Simulation summary

AgBiO4Ru (space group P-1, #2) was studied in r2SCAN+rVV10, where its theoretical density equals 8.55 g cm⁻³, its formation energy ΔE_cp relative to the most competing phases equals 158 meV per atom and its cohesive energy per atom equals 4.33 eV per atom.
Lu5PSe4 (space group I4/mmm, #139) was studied in r2SCAN+D3(BJ), where its formation enthalpy equals -1.87 eV per atom.
Within r2SCAN+rVV10, the (010) C10H18N2O7 surface (space group Pc, #7) (terminated by H (out of CHO), with O (out of CO), HO (out of H2O), H (out of H2O), CH, C (out of CO), CO (out of CHO) and C beneath) is found to have a half the trace of the surface stress tensor (tensile positive) of -0.1 N/m.
Within LDA, Cu3Hf8Ni (space group P4/mmm, #123) is found to have a calculated energy gap of 0.00 eV.
PdSnTi2 (space group I4/mmm, #139) was studied in r²SCAN, where its shear modulus equals 46 GPa.
cubic O2Zr (space group Fm-3m, #225) was studied in LDA, where its ε_s equals 36.6. Experiment gives it a static permittivity of 29.3 (cubic).
Ba2Ag3Au (space group Fmmm) was studied in r²SCAN, where its avg. Bader charge (Ba) equals 1.30 e, its avg. Bader charge (Ag) equals -0.56 e and its avg. Bader charge (Au) equals -0.94 e.
AlGaNP (space group P3m1, #156) was studied in SevenNet-l3i5 (machine-learned potential), where its minimum optical phonon frequency ω_min at the Γ point (imaginary modes negative) equals 63.84 cm⁻¹.
monoclinic wolframite-type CuWO4 (space group P2/c) was studied in r²SCAN, where its magnetic moment per atom equals 0.00 μB per atom.
MnPt2Si (space group Pnma, #62) was studied in r²SCAN, where its compression modulus equals 174 GPa.
Within r²SCAN, Pt9Sc2Zr (space group P4/mmm, #123) is found to have a Sc 3d PDOS at E_F (states/eV/Sc atom) of 0.12, a Zr 4d PDOS at E_F (states/eV/Zr atom) of 0.17 and a Pt 5d PDOS at E_F (states/eV/Pt atom) of 0.60.
RbLiTeO4 (space group I-4) was studied in r²SCAN, where its formation energy relative to the convex hull equals 39 meV per atom, its cohesive energy per atom equals 3.84 eV per atom, its theoretical density equals 3.64 g cm⁻³ and its ΔH_f (incl. SOC) equals -1.550 eV per atom.
TaSnS3Se (space group Pm) was studied in HSE, where its calculated energy gap equals 0.00 eV.
Within r²SCAN, AsMnNi (space group F-43m, #216) is found to have a 4p orbital population per As atom (occupied states) of 4.0 and a band center ε_4p − E_F of occupied As states of -4.29 eV.
BaMgSiO4 (space group P63) was studied in r²SCAN, where its calculated direct band gap equals 4.85 eV.
NiAs-type CrSb (space group P63/mmc) was studied in r²SCAN, where its plasma energy equals 2.85 eV, its Fermi-surface rms average of v_F equals 3.67 ×10⁵ m/s, its resistivity–mean free path product (ρλ) equals 29.2 ×10⁻¹⁶ Ω m², its lowest plasma frequency ω_p equals 2.83 eV, its maximum Drude plasma frequency equals 2.90 eV and its electrical resistivity times electron mean free path (ρ·λ) for transport along the best axis equals 24.3 ×10⁻¹⁶ Ω m².